r2SCAN meta-GGA gives La3RhIrPtSn3 (P-6) a mean Bader basin volume V_Bader of La of 21.2 Å3, a mean Bader basin volume V_Bader of Rh of 21.6 Å3, a mean Bader basin volume V_Bader of Ir of 27.0 Å3, a mean Bader basin volume V_Bader of Pt of 27.5 Å3 and a mean Bader basin volume V_Bader of Sn of 23.5 Å3. HSE06 hybrid DFT gives Ag2SnGeSi2P6 (P1) (remark: doubtful) a calculated E_g of 0.35 eV. r2SCAN meta-GGA gives the (411) surface plane of Be4Co3Fe (Im-3m, #229) a surface energy of 2.50 J m-2. r2SCAN meta-GGA gives LaMoOP (P4/nmm, #129) a spectral position of the reflectivity minimum of 450 nm and a dip reflectivity R_dip of 37 %. r2SCAN and r2SCAN+rVV10 predicts that SrAg2Te2 (P-3m1) has a highest polar LO phonon frequency of 162 cm^-1. r2SCAN+U predicts that MgMn2AsO4 (C2/c) has a highest spin moment in any atom-centred sphere of 4.17 μ_B, an avg. spin splitting (VBM − 1 eV to VBM) of 0.020 eV, a mean spin-splitting energy over the first 1 eV of the unoccupied bands of 0.033 eV and an energy difference E_non-AM − E_AM between the most stable non-altermagnetic and altermagnetic orders of -1.5 meV per magnetic atom. GGA-PBEsol gives a neutral H interstitial in Ca2PdAu (P4/mmm) (32-atom cell, from the pure elements) a defect formation enthalpy ΔH_f of -0.45 eV. HSE06 hybrid DFT predicts that the (110) surface plane of F8Fe2Hf (I-42m, #121) (3.5 Å thin film) has a highest spin magnetic moment among all atomic sites of 3.570 μ_B. r2SCAN meta-GGA gives CuZn2Ga8 (C2/m) a PDOS(E_F) of copper 3d orbitals per eV per atom of Cu of 0.081, a PDOS(E_F) of zinc 3d orbitals per eV per atom of Zn of 0.009, a PDOS(E_F) of gallium 4s orbitals per eV per atom of Ga of 0.073 and a PDOS(E_F) of gallium 4p orbitals per eV per atom of Ga of 0.23. MACE-MPA-0 (machine-learned potential) gives TiIr (Cmmm) (+1.5% biaxial strain in the (001) plane, other dimensions held) a lowest zone-center optical phonon frequency (negative if imaginary) of 74.89 cm^-1. r2SCAN+rVV10 with HSE06 band edges gives P4/mmm TiAlN2(001) [rock salt (100)] on Cm AlGa3N4(010) [wurtzite (11-20)] (remark: this method failed a lab check: a barrier's change between two metals on one substrate) a Schottky barrier height for electrons of 0.60 eV and a Schottky barrier height for holes of 3.13 eV. r2SCAN+rVV10 gives LuS (100) grown on Co2Si (001) a separation work of 2.96 J m-2, a smallest cross-interface atomic separation of 2.27 angstrom and a work function difference (LuS minus Co2Si) of -2.36 eV.